Calculated properties

VCr2B4 in Immm | r2SCAN | total magnetic moment per formula unit 0.00 μB
LaAgOTe in P4/nmm | r²SCAN+rVV10 | net moment 0.00 μB/formula unit
Ag2CdGeS4 in Pmn21 | r²SCAN+rVV10 | magnetic moment 0.00 μB/formula unit
Ge2S3 in Cc | r²SCAN+rVV10 | net moment 0.00 μB per formula unit
Np2AsP in P4/mmm | AM05 (remark: another spin order may be lower) | net moment 7.59 μB/formula unit
NiWO4 in P21/c | r²SCAN+SOC (remark: other calculations of this phase find no net moment) | total spin moment 2.00 μB per formula unit
SnP3 in R-3m | r²SCAN+rVV10 | total spin moment 0.00 μB per formula unit
LaMnTiSn2 in I-4m2 | r2SCAN (remark: doubtful; another spin order may be lower) | net magnetic moment per formula unit 2.17 μB
Li2Au3Sn in P-3m1 | r2SCAN | net moment 0.00 μB/formula unit
NaCaBi in P63/mmc | r2SCAN | total spin moment 0.00 μB/formula unit
L10 NiPt in P4/mmm | vdW-DF-cx | magnetic moment 1.03 μB per formula unit
CrPt4PdP in P4/mmm | HSE06 (remark: another spin order may be lower) | total spin moment per formula unit 3.40 μB